| formula | symmetry | functional | remark | near-Fermi-level density of states (DOS, window half-width ≈ 0.2 eV) [states/eV per atom] |
|---|---|---|---|---|
| Nb2AgO6 | P-1 | LDA | doubtful: a missing or small moment may come from starting with too little spin, or none | 0.285 |
| CaV2Ga4 | I4/mmm, #139 | r²SCAN | - | 0.584 |